Compound	Space group	Case	Method	Computed highest occupied to lowest unoccupied eigenvalue gap [eV]
Ga4B4P5TeSb2	P1	far pair	DFT-HSE06	0.000
triclinic Bi$_2$Sb$_4$Se$_3$Te$_6$	P1	-	DFT (LDA)	0.174